Interstitial Au in BaBeO2 (Cmcm) was studied in the study of a defect (r2SCAN, against HSE06's band edges), where its E_form (mid-gap Fermi level, growth conditions favoring the defect) equals 1.27 eV and its gold interstitial defect formation energy relative to the pure element, with the Fermi level at midgap equals 1.27 eV.
Within the study of a defect (r2SCAN+rVV10, against HSE06's band edges, with one trapped carrier's self-interaction removed), Ag replacing Hg in cinnabar (HgS) is found to have an E_form (mid-gap Fermi level, growth conditions favoring the defect) of 0.38 eV.
Within the study of a defect (r2SCAN, against HSE06's band edges), interstitial Li in CuHg2AlS4 (I-4) is found to have an E_form (mid-gap Fermi level, growth conditions favoring the defect) of 0.53 eV and a formation energy of the interstitial with the Fermi level at midgap, referenced to the pure element of -1.63 eV.
Interstitial H in Al4C2SeS (I-4) was studied in the study of a defect (r2SCAN, against HSE06's band edges), where its E_form (mid-gap Fermi level, growth conditions favoring the defect) equals 0.89 eV.
Tm on Pd's site in Sm2MgPdO6 (P21/c) was studied in the study of a defect (r2SCAN, against HSE06's band edges, with one trapped carrier's self-interaction removed), where its E_form (mid-gap Fermi level, growth conditions favoring the defect) equals 1.47 eV.
N replacing O in SnAl2O4 (Ama2) was studied in the study of a defect (r2SCAN, against HSE06's band edges, with one trapped carrier's self-interaction removed), where its E_form (mid-gap Fermi level, growth conditions favoring the defect) equals 2.17 eV.
Within the study of a defect (r2SCAN, against HSE06's band edges), F at an interstitial site in Ga6Sr5O14 (P21/c) is found to have an E_form (mid-gap Fermi level, growth conditions favoring the defect) of 1.78 eV and a formation energy of the interstitial with the Fermi level at midgap, referenced to the pure element of -2.40 eV.